BaSiN2(010) surface in Cmce, top layer Ba, then 2 N
functional: DFT (r2SCAN)
remark: The ionisation energy lies outside the usual range, so it may be wrong
mean of the two principal surface stresses (tension positive): 1.0 N/m

MgIrP(010) surface in P21/c, top layer MgIrP, then MgIrP
functional: DFT (r2SCAN)
mean of the two principal surface stresses (tension positive): 0.6 N/m

Hf2MnZn(102) surface in P4/mmm, top layer Hf, then MnZn
functional: DFT (r2SCAN)
mean of the two principal surface stresses (tension positive): 2.7 N/m

BaLaPt2Zn2(10-10) surface in P-3m1, top layer PtZn, then BaLa
functional: DFT (r2SCAN)
mean of the two principal surface stresses (tension positive): 0.9 N/m

CsAu3Se2 in P-3m1, (0001) surface, ending in half a plane of Cs over Se
functional: r2SCAN+rVV10
mean of the two principal surface stresses (tension positive): 0.1 N/m

Co4Ir5 in Immm, (011) surface, ending in CoIr2 over Co2Ir
functional: DFT (r2SCAN)
mean of the two principal surface stresses (tension positive): 3.2 N/m

K2CrO4(100) surface in Pnma, top layer KO, then K
functional: DFT (r2SCAN)
mean of the two principal surface stresses (tension positive): -0.1 N/m

modified-fluorite RuO2(100) surface, top layer O, then Ru
functional: DFT (r2SCAN)
mean of the two principal surface stresses (tension positive): -0.4 N/m

SmAuAl(001) surface in Pnma, top layer Sm, then Au
functional: DFT (r2SCAN)
mean of the two principal surface stresses (tension positive): 2.6 N/m

CsRb2SiF7(100) surface in P4/mbm, top layer Rb, then F
functional: DFT (r2SCAN)
mean of the two principal surface stresses (tension positive): 0.1 N/m

PbSe2(110) surface in I4/mcm, top layer half a layer of Pb, then Se
functional: r2SCAN+rVV10
mean of the two principal surface stresses (tension positive): 0.2 N/m

ZrSnF6(001) surface in P2/c, top layer F, then F and F
functional: r2SCAN+rVV10
mean of the two principal surface stresses (tension positive): 0.9 N/m

Ba2Ca2BiSbS(110) surface in I4mm, top layer half a layer of Ca, then Ba2BiSbS
functional: r2SCAN+rVV10
mean of the two principal surface stresses (tension positive): 0.3 N/m

GdNiGe3 in Cmmm, (010) surface, ending in 2 Ge over Ni
functional: DFT (r2SCAN)
mean of the two principal surface stresses (tension positive): 1.4 N/m

Ba2Ir2Ga2B in C2/m, (100) surface, ending in Ga over Ir
functional: DFT (r2SCAN)
mean of the two principal surface stresses (tension positive): 0.3 N/m

ordered AgTe0.5S1.5(100) surface in Cmc21, top layer S, then Ag
functional: r2SCAN+rVV10
mean of the two principal surface stresses (tension positive): -0.4 N/m